Crystal	Symmetry	Theory	Result
zinc blende SiGe	F-43m	r²SCAN+SOC	unit cell volume 170.5 Å³; number of atoms in the cell 8; volume per atom 21.31 Å³
SrNbO2	R-3m	DFT (r2SCAN)	unit cell volume (hexagonal axes, 12 atoms) 158.2 Å³
ZrCoGa	P-62m	DFT (PBEsol)	unit cell volume (Z = 3) 135.0 Å³; volume per atom 15.00 Å³
TaW2	Fmmm	EAM (force field)	unit cell volume 197.4 Å³; number of formula units Z 4
CaAgBr4	I4/mcm	DFT (r2SCAN)	unit cell volume 696.8 Å³; number of formula units Z 4
As4Se5	P21/m	rVV10	unit cell volume 508.1 Å³; number of atoms in the cell 18
NH3	P213	r²SCAN+rVV10	unit cell volume (Z = 4) 116.8 Å³
LaMn2Ni3	Amm2	DFT (r2SCAN)	unit cell volume 187.4 Å³; number of atoms in the cell 12